Computed values

With r2SCAN+U, we obtain for YBi$_2$FeO$_6$ (R3, No. 146) a lattice vibrational entropy at 50 K of 29 J/(mol K), a lattice vibrational entropy at 100 K of 78 J/(mol K), a lattice vibrational entropy at 200 K of 175 J/(mol K), a lattice vibrational entropy at 298 K of 252 J/(mol K), a lattice vibrational entropy at 600 K of 410 J/(mol K) and a lattice vibrational entropy at 1000 K of 533 J/(mol K). With DFT (r2SCAN), we obtain for La$_2$MnZrS$_6$ (P2$_1$/c, No. 14) a lattice vibrational entropy at 50 K of 35 J/(mol K), a lattice vibrational entropy at 100 K of 108 J/(mol K), a lattice vibrational entropy at 200 K of 235 J/(mol K), a lattice vibrational entropy at 298 K of 324 J/(mol K), a lattice vibrational entropy at 600 K of 492 J/(mol K) and a lattice vibrational entropy at 1000 K of 618 J/(mol K). Calculations on Sr2Cu3O4Cl2 (I4/mmm) with DFT (r2SCAN) yield a lattice vibrational entropy at 50 K of 28 J/(mol K), a lattice vibrational entropy at 100 K of 97 J/(mol K), a lattice vibrational entropy at 200 K of 217 J/(mol K), a lattice vibrational entropy at 298 K of 306 J/(mol K), a lattice vibrational entropy at 600 K of 482 J/(mol K) and a lattice vibrational entropy at 1000 K of 618 J/(mol K). With DFT (r2SCAN), we obtain for Ba$_2$VN$_3$ (Cmce, No. 64) a lattice vibrational entropy at 50 K of 19.2 J/(mol K), a lattice vibrational entropy at 100 K of 54.0 J/(mol K), a lattice vibrational entropy at 200 K of 112.2 J/(mol K), a lattice vibrational entropy at 298 K of 156.6 J/(mol K), a lattice vibrational entropy at 600 K of 248.4 J/(mol K) and a lattice vibrational entropy at 1000 K of 321.6 J/(mol K). With DFT (r2SCAN), we obtain for PbPdF$_4$ (I4/mcm, No. 140) a lattice vibrational entropy at 50 K of 25.2 J/(mol K), a lattice vibrational entropy at 100 K of 68.4 J/(mol K), a lattice vibrational entropy at 200 K of 138.0 J/(mol K), a lattice vibrational entropy at 298 K of 188.4 J/(mol K), a lattice vibrational entropy at 600 K of 286.2 J/(mol K) and a lattice vibrational entropy at 1000 K of 361.2 J/(mol K). With r2SCAN+U, we obtain for MnTi$_2$GeO$_6$ (R3, No. 146) a lattice vibrational entropy at 50 K of 13 J/(mol K), a lattice vibrational entropy at 100 K of 50 J/(mol K), a lattice vibrational entropy at 200 K of 133 J/(mol K), a lattice vibrational entropy at 298 K of 205 J/(mol K), a lattice vibrational entropy at 600 K of 358 J/(mol K) and a lattice vibrational entropy at 1000 K of 480 J/(mol K). With DFT (r2SCAN), we obtain for MgPd2 (Pnma) a lattice vibrational entropy at 50 K of 10.8 J/(mol K), a lattice vibrational entropy at 100 K of 35.1 J/(mol K), a lattice vibrational entropy at 200 K of 75.0 J/(mol K), a lattice vibrational entropy at 298 K of 102.3 J/(mol K), a lattice vibrational entropy at 600 K of 153.0 J/(mol K) and a lattice vibrational entropy at 1000 K of 190.8 J/(mol K). With DFT (r2SCAN), we obtain for LaAuOS (Cmme, No. 67) a lattice vibrational entropy at 50 K of 20.0 J/(mol K), a lattice vibrational entropy at 100 K of 50.4 J/(mol K), a lattice vibrational entropy at 200 K of 98.8 J/(mol K), a lattice vibrational entropy at 298 K of 133.2 J/(mol K), a lattice vibrational entropy at 600 K of 199.2 J/(mol K) and a lattice vibrational entropy at 1000 K of 249.2 J/(mol K). With r2SCAN+U, we obtain for Ca$_2$Mo$_3$O$_8$ (P$\bar{1}$, No. 2) a lattice vibrational entropy at 50 K of 13 J/(mol K), a lattice vibrational entropy at 100 K of 55 J/(mol K), a lattice vibrational entropy at 200 K of 153 J/(mol K), a lattice vibrational entropy at 298 K of 243 J/(mol K), a lattice vibrational entropy at 600 K of 439 J/(mol K) and a lattice vibrational entropy at 1000 K of 598 J/(mol K). Calculations on SnSO4 (P-1) with r2SCAN+rVV10 yield a lattice vibrational entropy at 50 K of 19.2 J/(mol K), a lattice vibrational entropy at 100 K of 49.2 J/(mol K), a lattice vibrational entropy at 200 K of 97.2 J/(mol K), a lattice vibrational entropy at 298 K of 134.4 J/(mol K), a lattice vibrational entropy at 600 K of 216.0 J/(mol K) and a lattice vibrational entropy at 1000 K of 285.6 J/(mol K). In experiments on SnSO4 (Pnma), the standard entropy is 138.3 J/(mol K) (298.15 K). Calculations on CuCo$_3$Sn$_2$S$_8$ (Imm2, No. 44) with DFT (r2SCAN) yield a lattice vibrational entropy at 50 K of 25 J/(mol K), a lattice vibrational entropy at 100 K of 98 J/(mol K), a lattice vibrational entropy at 200 K of 251 J/(mol K), a lattice vibrational entropy at 298 K of 367 J/(mol K), a lattice vibrational entropy at 600 K of 596 J/(mol K) and a lattice vibrational entropy at 1000 K of 771 J/(mol K). Calculations on II-Ni$_4$Nb$_2$O$_9$ with r2SCAN+U yield a lattice vibrational entropy at 50 K of 10 J/(mol K), a lattice vibrational entropy at 100 K of 54 J/(mol K), a lattice vibrational entropy at 200 K of 170 J/(mol K), a lattice vibrational entropy at 298 K of 273 J/(mol K), a lattice vibrational entropy at 600 K of 498 J/(mol K) and a lattice vibrational entropy at 1000 K of 680 J/(mol K).